compound  space group  functional  result
Ti5Fe4Ni  P4/mmm  r2SCAN  reflectivity (450 nm) 51 %; reflectivity (550 nm) 51 %; reflectivity (633 nm) 54 %; reflectivity (650 nm) 54 %
Cu6In  R-3  r2SCAN  average partial charge on copper by Bader partitioning -0.05 e; average partial charge on indium by Bader partitioning 0.29 e
InMg8Ni2  C2/m  r2SCAN  interband imaginary permittivity ε″ at 0.5 eV 95; interband imaginary permittivity ε″ at 0.75 eV 62; interband imaginary permittivity ε″ at 1 eV 46; interband imaginary permittivity ε″ at 1.25 eV 39; interband imaginary permittivity ε″ at 1.5 eV 38; interband imaginary permittivity ε″ at 2 eV 26
Pb(111)/Sn-terminated CaSnO3(010)  -  r2SCAN+rVV10 with HSE06 band edges  ΦBn 1.09 eV
CoO14S2Te2Y2  P-1  r2SCAN+U  E_VBM − E_VBM(opposite spin) 0.14 eV; energy separation between the spin-up and spin-down conduction band minima 0.39 eV
CsLaSe4V  P21/m  r2SCAN+rVV10  volume per atom 31.8 A^3/atom
EuPd3  Pm-3m  r2SCAN  bulk modulus K 113 GPa
SrPt2S4  P21/m  r2SCAN  nearest-neighbour S–S distance 2.09 angstrom; nearest-neighbour bond length d(Pt–S) 2.32 angstrom; nearest-neighbour bond length d(Sr–S) 3.01 angstrom